DFT results

With r²SCAN, we obtain for CuY₂ErO₆ (P1) a unit cell volume of 127.0 Å³ and a number of formula units Z of 1.
Calculations on L10 TiGa (P4/mmm) with GGA-PBEsol yield a unit-cell volume of 30.24 Å³ and a number of atoms in the cell of 2.